Simulation summary

CuVZn2 (space group P4/mmm) by r2SCAN => stiffness matrix element C11 197 GPa, stiffness matrix element C12 57.2 GPa, stiffness matrix element C13 112 GPa, stiffness matrix element C33 173 GPa, stiffness matrix element C44 114 GPa, stiffness matrix element C66 31.7 GPa
Y4AuS2 (space group Cmcm) by r2SCAN => stiffness matrix element C11 136 GPa, stiffness matrix element C12 68.8 GPa, stiffness matrix element C13 42.3 GPa, stiffness matrix element C22 125 GPa, stiffness matrix element C23 53.9 GPa, stiffness matrix element C33 144 GPa
MnNiP2 (space group Pmc2_1) by r2SCAN => stiffness matrix element C11 158 GPa, stiffness matrix element C12 18.8 GPa, stiffness matrix element C13 36.7 GPa, stiffness matrix element C22 204 GPa, stiffness matrix element C23 56.5 GPa, stiffness matrix element C33 282 GPa
Ca3LaZn4 (space group P4/mmm) by r2SCAN => stiffness matrix element C11 81.6 GPa, stiffness matrix element C12 12.7 GPa, stiffness matrix element C13 25.6 GPa, stiffness matrix element C33 68.3 GPa, stiffness matrix element C44 30.7 GPa, stiffness matrix element C66 18.2 GPa
CrGeOS (space group Amm2) by r²SCAN+rVV10 => stiffness matrix element C11 201 GPa, stiffness matrix element C12 17.5 GPa, stiffness matrix element C13 8.0 GPa, stiffness matrix element C22 120 GPa, stiffness matrix element C23 7.5 GPa, stiffness matrix element C33 75.9 GPa
AuCa4Sn3 (space group P4/mmm) by r2SCAN => stiffness matrix element C11 76.6 GPa, stiffness matrix element C12 23.4 GPa, stiffness matrix element C13 31.5 GPa, stiffness matrix element C33 90.7 GPa, stiffness matrix element C44 28.5 GPa, stiffness matrix element C66 22.8 GPa
GaLiN2Sr (space group C2/m) by r2SCAN => stiffness matrix element C11 196 GPa, stiffness matrix element C12 71.5 GPa, stiffness matrix element C13 56.1 GPa, stiffness matrix element C22 155 GPa, stiffness matrix element C23 40.6 GPa, stiffness matrix element C33 178 GPa
Ga2Mg8Pd (space group C2/m) by r2SCAN => stiffness matrix element C46 -3.7 GPa
AgMg4(AsO4)3 (space group I-42d) by r2SCAN => stiffness matrix element C11 220 GPa, stiffness matrix element C12 84.0 GPa, stiffness matrix element C13 94.1 GPa, stiffness matrix element C33 159 GPa, stiffness matrix element C44 72.4 GPa, stiffness matrix element C66 62.6 GPa
RbPO2F2 (space group Pnma) by r2SCAN => stiffness matrix element C44 10.9 GPa, stiffness matrix element C55 7.0 GPa, stiffness matrix element C66 12.7 GPa
ScSnZr3 (space group P-1) by r2SCAN => stiffness matrix element C24 3.1 GPa, stiffness matrix element C25 7.0 GPa, stiffness matrix element C26 4.9 GPa, stiffness matrix element C34 -7.3 GPa, stiffness matrix element C35 1.3 GPa, stiffness matrix element C36 -5.0 GPa
Ag2AsS4Te (space group P1) by r²SCAN+rVV10 => stiffness matrix element C44 7.4 GPa, stiffness matrix element C55 10.4 GPa, stiffness matrix element C66 16.2 GPa, stiffness matrix element C14 3.7 GPa, stiffness matrix element C15 2.9 GPa, stiffness matrix element C16 2.0 GPa
AlFeH6K (space group P312) by r2SCAN => stiffness matrix element C11 125 GPa, stiffness matrix element C12 36.1 GPa, stiffness matrix element C13 16.7 GPa, stiffness matrix element C33 68.8 GPa, stiffness matrix element C44 11.9 GPa, stiffness matrix element C15 4.3 GPa
Pd3Sn2Y (space group P6_3/mmc) by r2SCAN => stiffness matrix element C11 191 GPa, stiffness matrix element C12 107 GPa, stiffness matrix element C13 85.0 GPa, stiffness matrix element C33 143 GPa, stiffness matrix element C44 33.9 GPa
Mg4Pd2Zn (space group P4/mmm) by r2SCAN => stiffness matrix element C11 126 GPa, stiffness matrix element C12 30.1 GPa, stiffness matrix element C13 57.3 GPa, stiffness matrix element C33 103 GPa, stiffness matrix element C44 31.7 GPa, stiffness matrix element C66 14.0 GPa
C24H22Cl2N4O6 (space group P-1) by r²SCAN+rVV10 => stiffness matrix element C11 20.4 GPa, stiffness matrix element C12 15.0 GPa, stiffness matrix element C13 12.3 GPa, stiffness matrix element C22 28.1 GPa, stiffness matrix element C23 15.8 GPa, stiffness matrix element C33 29.6 GPa
FePd7 (space group I4/mmm) by r2SCAN => stiffness matrix element C11 238 GPa, stiffness matrix element C12 159 GPa, stiffness matrix element C13 156 GPa, stiffness matrix element C33 243 GPa, stiffness matrix element C44 90.1 GPa, stiffness matrix element C66 90.9 GPa
Mg4B6O13 (space group I-43m) by r2SCAN => stiffness matrix element C11 301 GPa, stiffness matrix element C12 125 GPa, stiffness matrix element C44 96.2 GPa
CrIrNi (space group P2_1/m) by r2SCAN => stiffness matrix element C46 -4.6 GPa
Al5CuSc6 (space group Cmmm) by r2SCAN => stiffness matrix element C11 176 GPa, stiffness matrix element C12 -0.4 GPa, stiffness matrix element C13 75.8 GPa, stiffness matrix element C22 178 GPa, stiffness matrix element C23 72.4 GPa, stiffness matrix element C33 104 GPa
NbMnPd6 (space group P4/mmm) by r2SCAN => stiffness matrix element C11 309 GPa, stiffness matrix element C12 95.5 GPa, stiffness matrix element C13 150 GPa, stiffness matrix element C33 272 GPa, stiffness matrix element C44 114 GPa, stiffness matrix element C66 53.9 GPa
C7H12O10SZn (space group Cc) by r²SCAN+rVV10 => stiffness matrix element C46 1.2 GPa
SeSn (space group P2_1/m) by r²SCAN+rVV10 => stiffness matrix element C46 2.8 GPa
Cr5Se2Te6 (space group C2/m) by r2SCAN => stiffness matrix element C11 51.9 GPa, stiffness matrix element C12 29.0 GPa, stiffness matrix element C13 30.7 GPa, stiffness matrix element C22 86.1 GPa, stiffness matrix element C23 27.5 GPa, stiffness matrix element C33 84.6 GPa
Al3Mg3PtSi2 (space group P-62m) by r2SCAN => stiffness matrix element C11 165 GPa, stiffness matrix element C12 54.9 GPa, stiffness matrix element C13 63.4 GPa, stiffness matrix element C33 154 GPa, stiffness matrix element C44 51.9 GPa
Al3MgY4 (space group P4/mmm) by r2SCAN => stiffness matrix element C11 136 GPa, stiffness matrix element C12 -1.9 GPa, stiffness matrix element C13 49.6 GPa, stiffness matrix element C33 83.6 GPa, stiffness matrix element C44 69.4 GPa, stiffness matrix element C66 17.8 GPa
InMnScTe3 (space group Cmcm) by r²SCAN+rVV10 => stiffness matrix element C44 3.2 GPa, stiffness matrix element C55 22.7 GPa, stiffness matrix element C66 25.5 GPa
PTiV2 (space group Cmcm) by r2SCAN => stiffness matrix element C11 308 GPa, stiffness matrix element C12 110 GPa, stiffness matrix element C13 129 GPa, stiffness matrix element C22 333 GPa, stiffness matrix element C23 107 GPa, stiffness matrix element C33 354 GPa
Cl18Nb6Tl2V (space group R-3) by r²SCAN+U => stiffness matrix element C15 -3.5 GPa
brannerite-type O6V2Zn by r2SCAN => stiffness matrix element C44 49.3 GPa, stiffness matrix element C55 45.5 GPa, stiffness matrix element C66 52.3 GPa, stiffness matrix element C15 -20.9 GPa, stiffness matrix element C25 -53.2 GPa, stiffness matrix element C35 -50.2 GPa
WPdAu (space group P4/nmm) by r2SCAN => stiffness matrix element C11 375 GPa, stiffness matrix element C12 106 GPa, stiffness matrix element C13 163 GPa, stiffness matrix element C33 236 GPa, stiffness matrix element C44 37.5 GPa, stiffness matrix element C66 14.3 GPa
LaAu6Zn6 (space group Immm) by r2SCAN => stiffness matrix element C44 23.8 GPa, stiffness matrix element C55 9.0 GPa, stiffness matrix element C66 6.6 GPa